Within r2SCAN+rVV10, Hg3Te2Br2 [I213, cubic] is found to have an average Bader charge of Hg of 0.35 e, an average Bader charge of Te of 0.08 e and an average Bader charge of Br of -0.60 e.
Ra3ThSe7 [Imm2, orthorhombic] was studied in r2SCAN+rVV10, where its average Bader charge of Ra equals 1.48 e, its average Bader charge of Th equals 2.24 e and its average Bader charge of Se equals -0.95 e.
Ba3PtP [P21/c, monoclinic] was studied in r2SCAN+rVV10, where its average Bader charge of Ba equals 1.15 e, its average Bader charge of Pt equals -1.58 e and its average Bader charge of P equals -1.88 e.
Cs2CdNp2S6 [C2/m, monoclinic] was studied in r2SCAN+rVV10, where its average Bader charge of Cs equals 0.82 e, its average Bader charge of Cd equals 1.02 e, its average Bader charge of Np equals 2.06 e and its average Bader charge of S equals -1.13 e.
Sr4PdTi3O12 [P-1, triclinic] was studied in r2SCAN meta-GGA, where its average Bader charge of Sr equals 1.63 e, its average Bader charge of Pd equals 1.55 e, its average Bader charge of Ti equals 2.32 e and its average Bader charge of O equals -1.25 e.
Within r2SCAN+rVV10, La6Ge2Bi3Te [C2/m, monoclinic] is found to have an average Bader charge of La of 1.54 e, an average Bader charge of Ge of -1.75 e, an average Bader charge of Bi of -1.47 e and an average Bader charge of Te of -1.31 e.
ZrCoRu2B [P4/mmm, tetragonal] was studied in r2SCAN meta-GGA, where its average Bader charge of Zr equals 1.74 e, its average Bader charge of Co equals -0.11 e, its average Bader charge of Ru equals -0.63 e and its average Bader charge of B equals -0.38 e.
Within r2SCAN+rVV10, BiScTe3 [R3m] is found to have an average Bader charge of Bi of 0.76 e, an average Bader charge of Sc of 1.68 e and an average Bader charge of Te of -0.81 e.